| Formula | Symmetry | Method | Result |
|---|---|---|---|
| trigonal Pb1 Se2 Sn2 Te1 | No. 156 | PET-OMAD-S (machine-learned potential) | volume of the unit cell 171.2 Å³; number of formula units Z 1 |
| orthorhombic Cd1 Hg2 S4 Zn1 | No. 38 | PBEsol | volume of the unit cell (16 atoms) 378.2 Å³ |
| tetragonal Ca2 Fe2 N5 Ta1 | No. 113 | r2SCAN | volume of the unit cell 302.4 Å³; number of atoms in the cell 20 |
| SrNi3Si2 | P63/mmc | r2SCAN | volume of the unit cell (12 atoms) 189.2 Å³; volume per atom 15.77 Å³ |
| orthorhombic Cd1 P1 Pb1 Sb1 | No. 24 | PET-OMat-S (machine-learned potential) | volume of the unit cell (Z = 4) 521.1 Å³; volume per atom 32.57 Å³ |
| Mg2Cd2Te3Se | C2 | PBEsol | volume of the unit cell (16 atoms) 512.0 Å³ |
| ZrTa2C | C2/m | HSE12s | volume of the unit cell (Z = 2) 129.4 Å³ |
| tetragonal Ag1 P2 Zr1 | No. 129 | r2SCAN | volume of the unit cell 136.2 Å³; number of atoms in the cell 8 |